{"formula": "PbZrO3 (lead zirconate)", "sg": "Pba2, no. 32", "xc": "r²SCAN", "electron mass (along b) [m_e]": 0.36, "electron mass (along a) [m_e]": 0.37, "electron mass (along c) [m_e]": 0.43}
{"formula": "NaMn(AsO4)(CO3)", "sg": "P21, no. 4", "xc": "r2SCAN+U", "electron mass (along b) [m_e]": 0.69, "electron mass (at 6° from a) [m_e]": 37, "electron mass (at 6° from the normal to the ab plane) [m_e]": 49}
{"formula": "Sr4PBr5", "sg": "C2/m, no. 12", "xc": "r2SCAN+rVV10", "electron mass (along b) [m_e]": 0.32, "electron mass (along c) [m_e]": 0.42, "electron mass (normal to the bc plane) [m_e]": 8.0}
{"formula": "CsK2PtO2", "sg": "Pnnm, no. 58", "xc": "r2SCAN+rVV10", "electron mass (along b) [m_e]": 7.7, "electron mass (along c) [m_e]": 9.6, "electron mass (along a) [m_e]": 11}
{"formula": "SnICl", "sg": "Pnma, no. 62", "xc": "r2SCAN+rVV10", "electron mass (along b) [m_e]": 0.25, "electron mass (along c) [m_e]": 0.65, "electron mass (along a) [m_e]": 2.7}
{"formula": "LiYb2OsO6", "sg": "P21/c, no. 14", "xc": "r²SCAN", "electron mass (along b) [m_e]": 5.2}
{"formula": "LuCu2ScO2Se2", "sg": "P4mm", "xc": "r²SCAN", "electron mass (in the ab plane) [m_e]": 3.2, "electron mass (along c) [m_e]": 0.72}
{"formula": "Cs3Ce2DyS6", "sg": "C2/m, no. 12", "xc": "r2SCAN+rVV10", "electron mass (along b) [m_e]": 0.61, "electron mass (at 7° from the normal to the bc plane) [m_e]": 0.62, "electron mass (at 7° from c) [m_e]": 0.65}
{"formula": "Ca2P2Se6", "sg": "P21/c", "xc": "r²SCAN", "electron mass (at 15° from the normal to the bc plane) [m_e]": 0.76, "electron mass (at 15° from c) [m_e]": 2.4, "electron mass (along b) [m_e]": 4.9}
{"formula": "BiPoBr", "sg": "P3m1, no. 156", "xc": "r2SCAN+rVV10", "electron mass (in the ab plane) [m_e]": 0.12, "electron mass (along c) [m_e]": 0.33}
{"formula": "PbHo2S4", "sg": "Pnma, no. 62", "xc": "r²SCAN", "electron mass (along b) [m_e]": 1.1, "electron mass (along c) [m_e]": 1.6, "electron mass (along a) [m_e]": 2.4}
{"formula": "Eu2Nb2O7", "sg": "C2/m", "xc": "r²SCAN", "electron mass (at 4° from a) [m_e]": 0.98, "electron mass (at 4° from the normal to the ab plane) [m_e]": 3.5, "electron mass (along b) [m_e]": 14}
{"formula": "CaAgCuF6", "sg": "P-31c", "xc": "r²SCAN", "electron mass (in the ab plane) [m_e]": 2.4}
{"formula": "Li4TcH6", "sg": "C2/c, no. 15", "xc": "r²SCAN", "electron mass (at 20° from the normal to the ab plane) [m_e]": 1.7, "electron mass (along b) [m_e]": 4.3, "electron mass (at 14° from [10−1]) [m_e]": 5.3}
{"formula": "RbLiTlF5", "sg": "C2/c", "xc": "r²SCAN", "electron mass (at 5° from c) [m_e]": 0.76, "electron mass (at 5° from the normal to the bc plane) [m_e]": 1.0, "electron mass (along b) [m_e]": 1.1}
{"formula": "LiSr2PuSe4", "sg": "P2/m, no. 10", "xc": "r2SCAN+rVV10", "electron mass (along b) [m_e]": 4.5}
{"formula": "Li2Ba2UN4", "sg": "C2/m, no. 12", "xc": "r²SCAN", "electron mass (along b) [m_e]": 2.2, "electron mass (at 3° from the normal to the ab plane) [m_e]": 2.9, "electron mass (at 3° from a) [m_e]": 7.0}
{"formula": "Rb3LiU3Se8", "sg": "R-3m, no. 166", "xc": "r2SCAN+rVV10", "electron mass (in the ab plane) [m_e]": 3.3}
{"formula": "BaGd2ZnO5", "sg": "Pnma, no. 62", "xc": "r²SCAN", "electron mass (along b) [m_e]": 0.95, "electron mass (along c) [m_e]": 1.0, "electron mass (along a) [m_e]": 2.5}
{"formula": "Rb2KCrOF5", "sg": "Fmm2, no. 42", "xc": "r2SCAN+U", "electron mass (along a) [m_e]": 8.7, "electron mass (along b) [m_e]": 11, "electron mass (along c) [m_e]": 12}
{"formula": "C21H19P", "sg": "P1, no. 1", "xc": "r2SCAN+rVV10", "electron mass (at 7° from c) [m_e]": 1.2, "electron mass (at 12° from the normal to the bc plane) [m_e]": 4.8, "electron mass (at 4° from the normal to the ac plane) [m_e]": 46}
{"formula": "SrSnO3 (strontium stannate)", "sg": "C2/m, no. 12", "xc": "r²SCAN", "electron mass (along a) [m_e]": 0.33, "electron mass (along b) [m_e]": 0.35, "electron mass (normal to the ab plane) [m_e]": 0.40}
{"formula": "BaAgNiF6", "sg": "C2", "xc": "r2SCAN+U", "electron mass (at 16° from the normal to the ab plane) [m_e]": 38, "electron mass (along b) [m_e]": 50}
{"formula": "EuSnI4", "sg": "P2/m, no. 10", "xc": "r2SCAN+rVV10", "electron mass (along b) [m_e]": 0.26, "electron mass (along c) [m_e]": 1.1, "electron mass (along a) [m_e]": 3.2}